Simulation summary

With r2SCAN+rVV10, we obtain for Li2CdSe2 in P3m1 an inverse effective dielectric constant (1/ε∞ − 1/ε_0) for carrier cooling of 0.1139.